Calculated properties

crystal & symmetry & system & method & remark & result \\
\hline
glassy SiN1.333 & - & Mg(Si) defect & DFT-HSE06 & this method missed its lab check in oxides; a learned potential made the glass & spread (1σ) across sites of the vertical defect level above Ev for charge -1 to -2 0.55 eV \\
Cu3 S3 Ta1 Te1 & R3m & - & DFT-r2SCAN & - & Ta–S nearest-neighbor distance 2.30 angstrom; Cu–S nearest-neighbor distance 2.33 angstrom; Cu–Te nearest-neighbor distance 2.63 angstrom \\
SrZnSi & C2/m & - & DFT-r2SCAN & - & Drude plasma frequency 2.05 eV; rms Fermi velocity ⟨v_F²⟩^(1/2) 5.02 ×10⁵ m/s; bulk resistivity × electron mean free path 62.2 ×10⁻¹⁶ Ω m²; minimum unscreened plasma frequency 1.81 eV; ωp,max 2.18 eV; electrical resistivity times electron mean free path (ρ·λ) for transport along the best axis 55.1 ×10⁻¹⁶ Ω m² \\
lead zirconate (PbZrO3) & P4mm & - & DFT-r2SCAN & has imaginary modes; without LO-TO splitting & highest phonon wavenumber at q = 0 (without LO–TO splitting) 556 cm-1 \\
C3 Sn4 Y10 & I4/mmm & - & DFT-r2SCAN & - & average Bader volume per Y atom 17.1 Å³; average Bader volume per Sn atom 47.1 Å³; average Bader volume per C atom 18.9 Å³ \\
Y5ZrN6 & C2/m & B substituting for N (site 1 of 2), 1 in 18 & DFT-r2SCAN & - & N(E) within ~0.4 eV of EF 0.124 states/eV per atom \\
MnGaCl5 & C2/c & - & r2SCAN+U+rVV10 & - & net magnetization 0.00 Bohr magnetons per atom \\
Mn1 O6 Pa1 Sr2 & I4/mmm & - & r2SCAN+U & - & 3d-projected electron count per Mn site in the occupied bands 4.9; manganese 3d band centre (filled states only, valence band top at zero) -4.08 eV; 6d-projected electron count per Pa site in the occupied bands 1.8; protactinium 6d band centre (filled states only, valence band top at zero) -4.63 eV; 5f-projected electron count per Pa site in the occupied bands 1.6; protactinium 5f band centre (filled states only, valence band top at zero) -3.35 eV \\